Simulation summary

r2SCAN gives V6WRe in P4/mmm a volume of the unit cell of 109.4 Å³, a number of atoms in the cell of 8 and a volume per atom of 13.68 Å³.
HSE06 predicts that cubic Pd3In in Pm-3m has a volume of the unit cell of 64.18 Å³, a number of formula units Z of 1 and a volume per atom of 16.04 Å³.
r2SCAN+D3(BJ) gives tetragonal AgCuCl2 in P4/mmm a volume of the unit cell of 75.13 Å³ and a number of atoms in the cell of 4.
SCAN+rVV10 gives monoclinic PbGeBr4 in C2/m a volume of the unit cell (12 atoms) of 383.6 Å³.